First-principles data

| Compound | Symmetry | System | Functional | Remark | Energy of defect formation with the Fermi level at the gap centre [eV] |
|---|---|---|---|---|---|
| monoclinic Cu2SiS3 | Cc | interstitial H, in the growth that favours it most | r2SCAN with HSE06 band edges | - | 1.58 |
| SnPtTe | No. 29 | iodine at the tellurium position, at the chemical potential limit most favorable to the defect | r2SCAN with HSE06 band edges | further charges may be stable | 1.12 |
| ScSb3Te6 | No. 166 | tellurium-on-antimony antisite, at the chemical potential limit most favorable to the defect | r2SCAN+rVV10 with HSE06 band edges | - | 0.62 |
| ordered ZnTe0.5Se0.5 | No. 115 | interstitial hydrogen, at the chemical potential limit most favorable to the defect | r2SCAN+rVV10 with HSE06 band edges | - | 2.02 |